Task: estimate the r2SCAN result for the Al vacancy in non-crystalline AlHfO (atomic ratio Al:Hf:O = 25:12.5:62.5) (average over sites) (remark: the same calculation in HSE06 failed its lab check; a learned potential made the glass).
Answer: transition level above valence band (-1/-2) 0.96 eV, transition level above valence band (-2/-3) 1.08 eV and transition level above valence band (-1/-3) 1.02 eV